Q: What does LAK give for Br2GeLa2 (space group #164) (+2.25% shear strain between [1-100] and [11-20])?
A: The hole effective mass mh* harmonically averaged over directions is 0.955 m₀.

Task: estimate the r²SCAN result for Sr3ZnIn (space group Cmcm).
Answer: energy below which phonons contribute half of the electrical resistivity at 77 K 6.7 meV

Task: estimate the r²SCAN+rVV10 result for Co2Te3Se (space group C2/m).
Answer: total DOS at the Fermi energy calculated with SOC 0.50 per eV per atom

Q: What does r²SCAN+rVV10 give for Cl5KSn2(102) surface (space group #140) (outermost layer Sn, subsurface Cl)?
A: The Δz of surface Sn (positive away from the slab center) is -0.39 Å.

Q: What does r²SCAN+rVV10 give for Cr2Se9 (space group #15)?
A: The m*_DOS (electrons) is 4.4 m₀, the effective DOS Nc (T = 300 K) is 2.3e+20 per cm³, the E(next same-spin CB) − E(lowest CB) is 0.00 eV, the hole effective mass is 3.4 m₀, the density of states effective mass of holes is 6.8 m₀ and the valence-band effective DOS at 300 K is 4.5e+20 per cm³.

Task: estimate the r²SCAN result for CHf6N2 (space group #162).
Answer: bulk modulus B0 172 GPa

Q: What does r²SCAN give for Ge6Nb2Ta (space group #21)?
A: The resistivity ρ at 300 K is 54 μΩ cm.

Task: estimate the r²SCAN result for Ba8Ga2In (space group #12).
Answer: plasma frequency 1.18 eV, RMS Fermi velocity 2.19 ×10⁵ m/s, bulk resistivity × electron mean free path 85.6 ×10⁻¹⁶ Ω m², lowest Drude plasma frequency 0.96 eV, max. plasma freq. 1.29 eV and ρ0λ along the best axis 70.9 ×10⁻¹⁶ Ω m²

Task: estimate the GGA-PBEsol result for AgAuNa2S2 (space group #187).
Answer: frequency of the lowest Γ-point optical mode (negative values denote imaginary frequencies) 40.40 cm⁻¹

Task: estimate the r²SCAN result for Cu2NaSb2Y (space group #164).
Answer: Vzz(Cu) 5.51 ×10²¹ V/m², asymmetry parameter of the electric field gradient at Cu 0.00, modulus of the copper nuclear quadrupole coupling e²Qq/h 29.3 MHz, position of the highest-frequency peak in the copper NQR spectrum 14.7 MHz, Vzz(Sb) -6.74 ×10²¹ V/m² and asymmetry parameter of the electric field gradient at Sb 0.00

Q: What does r²SCAN give for Au3La3Ni (space group #44)?
A: The plasma frequency is 3.48 eV, the RMS Fermi velocity is 4.15 ×10⁵ m/s, the bulk resistivity × electron mean free path is 18.2 ×10⁻¹⁶ Ω m², the lowest Drude plasma frequency is 2.89 eV, the max. plasma freq. is 3.89 eV and the ρ0λ along the best axis is 15.0 ×10⁻¹⁶ Ω m².

Q: What does r²SCAN give for BaGeO5Sn (space group #15)?
A: The Vzz(Ge) is -1.79 ×10²¹ V/m², the asymmetry parameter of the electric field gradient at Ge is 0.65, the modulus of the germanium nuclear quadrupole coupling e²Qq/h is 8.50 MHz and the position of the highest-frequency peak in the germanium NQR spectrum is 1.37 MHz.